PbSe₂ in No. 205, n-type conduction; HSE06+SOC; Seebeck coefficient α for a doping density of 1e+18/cm³ at 300 K -205 μV K⁻¹; Seebeck coefficient α for a doping density of 1e+19/cm³ at 300 K -81 μV K⁻¹; Seebeck coefficient α for a doping density of 1e+20/cm³ at 300 K -99 μV K⁻¹; Seebeck coefficient α for a doping density of 1e+21/cm³ at 300 K -81 μV K⁻¹
AgPF6 in Fm-3m, electrons; r²SCAN+SOC; Seebeck coefficient α for a doping density of 1e+18/cm³ at 300 K -437 μV K⁻¹; Seebeck coefficient α for a doping density of 1e+19/cm³ at 300 K -244 μV K⁻¹; Seebeck coefficient α for a doping density of 1e+20/cm³ at 300 K -86 μV K⁻¹
MgZnO₂ in No. 156, n-type conduction; r²SCAN+SOC; Seebeck coefficient α for a doping density of 1e+18/cm³ at 300 K -333 μV K⁻¹; Seebeck coefficient α for a doping density of 1e+19/cm³ at 300 K -152 μV K⁻¹; Seebeck coefficient α for a doping density of 1e+20/cm³ at 300 K -42 μV K⁻¹
KNaGeO₃ in No. 33, n-type conduction; r²SCAN+SOC; Seebeck coefficient α for a doping density of 1e+18/cm³ at 300 K -388 μV K⁻¹; Seebeck coefficient α for a doping density of 1e+19/cm³ at 300 K -199 μV K⁻¹; Seebeck coefficient α for a doping density of 1e+20/cm³ at 300 K -61 μV K⁻¹
BaMg2Ti2O7 in Imm2, electrons; r²SCAN+SOC; Seebeck coefficient α for a doping density of 1e+18/cm³ at 300 K -686 μV K⁻¹; Seebeck coefficient α for a doping density of 1e+19/cm³ at 300 K -488 μV K⁻¹; Seebeck coefficient α for a doping density of 1e+20/cm³ at 300 K -292 μV K⁻¹; Seebeck coefficient α for a doping density of 1e+21/cm³ at 300 K -113 μV K⁻¹
InAlO₃ in No. 194, holes; r²SCAN+SOC; Seebeck coefficient α for a doping density of 1e+18/cm³ at 300 K 723 μV K⁻¹; Seebeck coefficient α for a doping density of 1e+19/cm³ at 300 K 525 μV K⁻¹; Seebeck coefficient α for a doping density of 1e+20/cm³ at 300 K 329 μV K⁻¹; Seebeck coefficient α for a doping density of 1e+21/cm³ at 300 K 156 μV K⁻¹
Cu₃TaTeSe₂S in No. 8, holes; HSE06+SOC; Seebeck coefficient α for a doping density of 1e+18/cm³ at 300 K 411 μV K⁻¹; Seebeck coefficient α for a doping density of 1e+19/cm³ at 300 K 220 μV K⁻¹; Seebeck coefficient α for a doping density of 1e+20/cm³ at 300 K 78 μV K⁻¹; Seebeck coefficient α for a doping density of 1e+21/cm³ at 300 K 46 μV K⁻¹
InGa3O6 in Cm, electrons; r²SCAN+SOC; Seebeck coefficient α for a doping density of 1e+18/cm³ at 300 K -317 μV K⁻¹; Seebeck coefficient α for a doping density of 1e+19/cm³ at 300 K -139 μV K⁻¹; Seebeck coefficient α for a doping density of 1e+20/cm³ at 300 K -37 μV K⁻¹
BaTaF7 in P21/m, holes; HSE06+SOC (remark: The holes are so heavy that they may hop rather than move in bands, which the calculation assumes); Seebeck coefficient α for a doping density of 1e+18/cm³ at 300 K 774 μV K⁻¹; Seebeck coefficient α for a doping density of 1e+19/cm³ at 300 K 576 μV K⁻¹; Seebeck coefficient α for a doping density of 1e+20/cm³ at 300 K 380 μV K⁻¹; Seebeck coefficient α for a doping density of 1e+21/cm³ at 300 K 195 μV K⁻¹
SnAs₄Te₇ in No. 164, holes; HSE06+SOC; Seebeck coefficient α for a doping density of 1e+18/cm³ at 300 K 252 μV K⁻¹; Seebeck coefficient α for a doping density of 1e+19/cm³ at 300 K 314 μV K⁻¹; Seebeck coefficient α for a doping density of 1e+20/cm³ at 300 K 138 μV K⁻¹
Zn₂ScSbO₆ in No. 146, holes; r²SCAN+SOC; Seebeck coefficient α for a doping density of 1e+18/cm³ at 300 K 755 μV K⁻¹; Seebeck coefficient α for a doping density of 1e+19/cm³ at 300 K 557 μV K⁻¹; Seebeck coefficient α for a doping density of 1e+20/cm³ at 300 K 360 μV K⁻¹; Seebeck coefficient α for a doping density of 1e+21/cm³ at 300 K 170 μV K⁻¹
PdSnSe₃ in No. 12, n-type conduction; r²SCAN+SOC (remark: The undoped crystal's own electrons and holes change the coefficient by 10 μV/K or more up to 10¹⁸ per cm³ at 900 K, and the second set's often at heavier doping and lower temperature too. Those values hang on the gap, and on giving electrons and holes the same relaxation time. r2SCAN usually makes a gap too narrow); Seebeck coefficient α for a doping density of 1e+18/cm³ at 300 K -437 μV K⁻¹; Seebeck coefficient α for a doping density of 1e+19/cm³ at 300 K -245 μV K⁻¹; Seebeck coefficient α for a doping density of 1e+20/cm³ at 300 K -90 μV K⁻¹; Seebeck coefficient α for a doping density of 1e+21/cm³ at 300 K -40 μV K⁻¹
BaSb in No. 189, holes; HSE06+SOC; Seebeck coefficient α for a doping density of 1e+18/cm³ at 300 K 420 μV K⁻¹; Seebeck coefficient α for a doping density of 1e+19/cm³ at 300 K 229 μV K⁻¹; Seebeck coefficient α for a doping density of 1e+20/cm³ at 300 K 80 μV K⁻¹
montroydite (HgO) in No. 62, holes; HSE06+SOC; Seebeck coefficient α for a doping density of 1e+18/cm³ at 300 K 653 μV K⁻¹; Seebeck coefficient α for a doping density of 1e+19/cm³ at 300 K 455 μV K⁻¹; Seebeck coefficient α for a doping density of 1e+20/cm³ at 300 K 263 μV K⁻¹; Seebeck coefficient α for a doping density of 1e+21/cm³ at 300 K 109 μV K⁻¹
Ba₄SrAu₂O₈ in No. 139, holes; HSE06+SOC; Seebeck coefficient α for a doping density of 1e+18/cm³ at 300 K 629 μV K⁻¹; Seebeck coefficient α for a doping density of 1e+19/cm³ at 300 K 432 μV K⁻¹; Seebeck coefficient α for a doping density of 1e+20/cm³ at 300 K 241 μV K⁻¹; Seebeck coefficient α for a doping density of 1e+21/cm³ at 300 K 98 μV K⁻¹
Ba₃WO₆ in No. 148, n-type conduction; r²SCAN+SOC; Seebeck coefficient α for a doping density of 1e+18/cm³ at 300 K -608 μV K⁻¹; Seebeck coefficient α for a doping density of 1e+19/cm³ at 300 K -410 μV K⁻¹; Seebeck coefficient α for a doping density of 1e+20/cm³ at 300 K -219 μV K⁻¹; Seebeck coefficient α for a doping density of 1e+21/cm³ at 300 K -59 μV K⁻¹